PBEsol predicts that BaAl₂Se₄ (#66) (remark: without LO-TO splitting) has a highest optical phonon frequency at Γ of 425 cm⁻¹.
r2SCAN predicts that Tl₂PbMo₂O₈ (#166) (remark: has imaginary modes; without LO-TO splitting) has a highest optical phonon frequency at Γ of 923 cm⁻¹.